DFT results

When beta1-Cu₃Al is calculated with r²SCAN, for the best-conducting or the mean polarisation, the first plasmon energy Ep (best-conducting or mean polarisation) is 2.46 eV.
When Ca₂Mg₂Zn (I4/mmm) (wavelength: 250, thickness: 10) is calculated with PBEsol, for the best-conducting or the mean polarisation, the first plasmon energy Ep (best-conducting or mean polarisation) is 10.55 eV.
We ran r²SCAN+rVV10, for the best-conducting or the mean polarisation on Rb₂C₆H (P3̄m1) and found that its first plasmon energy Ep (best-conducting or mean polarisation) is 2.41 eV.
We ran r²SCAN+rVV10, for the best-conducting or the mean polarisation on TlTe₂ (I4/mmm) (wavelength: 633, thickness: 10) and found that its first plasmon energy Ep (best-conducting or mean polarisation) is 2.90 eV.
We ran r²SCAN, for the best-conducting or the mean polarisation on CaGaAl (Pnma) (wavelength: 260, thickness: 10) (remark: above a zero of ε1 at 0.74 eV that is too damped to count) and found that its first plasmon energy Ep (best-conducting or mean polarisation) is 13.20 eV.
When Ca₂YS₃ (C2/m) is calculated with r²SCAN, for the best-conducting or the mean polarisation, the first plasmon energy Ep (best-conducting or mean polarisation) is 1.84 eV.
We ran r²SCAN+rVV10, for the best-conducting or the mean polarisation on ZrTiTe4 (P2/m) (remark: above a zero of ε1 at 0.49 eV that is too damped to count) and found that its first plasmon energy Ep (best-conducting or mean polarisation) is 17.46 eV.
When YNiIn (P-62m) is calculated with r²SCAN, for the best-conducting or the mean polarisation (remark: above a zero of ε1 at 1.24 eV that is too damped to count), the first plasmon energy Ep (best-conducting or mean polarisation) is 13.79 eV.
We ran PBEsol, for the best-conducting or the mean polarisation on LaAc₂Bi₃Te₂ (I4/mmm) (wavelength: 633, thickness: 10) and found that its first plasmon energy Ep (best-conducting or mean polarisation) is 10.73 eV.
When lutetium dodecaboride (LuB₁₂) (Fm3̄m) (wavelength: 633, thickness: 10) is calculated with r²SCAN, for the best-conducting or the mean polarisation, the first plasmon energy Ep (best-conducting or mean polarisation) is 1.58 eV.
We ran r²SCAN, for the best-conducting or the mean polarisation on BaIn₆ (Cmmm) and found that its first plasmon energy Ep (best-conducting or mean polarisation) is 10.44 eV.
When TlInTe (P3̄m1) (wavelength: 633, thickness: 10) is calculated with PBEsol, for the best-conducting or the mean polarisation, the first plasmon energy Ep (best-conducting or mean polarisation) is 5.45 eV and the interband onset energy (interband ε₂ = 1, best-conducting or average polarisation) is 0.40 eV.